GGA-PBEsol run on orthorhombic NbCu3Se2Te2 (Cmm2) finished: frequency of the lowest Γ-point optical mode (negative values denote imaginary frequencies) = 66.20 cm-1, directionally averaged linear coefficient of thermal expansion (CTE) at 300 K = 11.55 ppm/K, Grüneisen coefficient at a temperature of 300 K = 0.799, Cp (300 K) = 190.96 J/(mol K), entropy at 298.15 K = 295.60 J/(mol K)
r2SCAN+rVV10 run on tetragonal FrBr2 (I4/mmm) finished: entropy of lattice vibrations at 50 K = 50.7 J/(mol K), entropy of lattice vibrations at 100 K = 93.3 J/(mol K), entropy of lattice vibrations at 200 K = 142.2 J/(mol K), entropy of lattice vibrations at 298 K = 171.6 J/(mol K), entropy of lattice vibrations at 600 K = 223.5 J/(mol K), entropy of lattice vibrations at 1000 K = 261.6 J/(mol K)
r²SCAN run on cubic AlAgLi2 (F-43m) finished: E_above_hull = 0.0 meV per atom, cohesive energy per atom = 2.63 eV/atom, D(EF) = 0.31 per eV per atom, band-structure Sommerfeld coefficient γ_band = 2.92 mJ/(mol K²), volumetric mass density = 4.00 g/cc
PET-OMAD-S (machine-learned potential) run on cubic MoV (Pm-3m) finished: directionally averaged linear coefficient of thermal expansion (CTE) at 300 K = 6.847 ppm/K, Grüneisen coefficient at a temperature of 300 K = 1.630, Cp (300 K) = 46.14 J/(mol K), entropy at 298.15 K = 54.00 J/(mol K)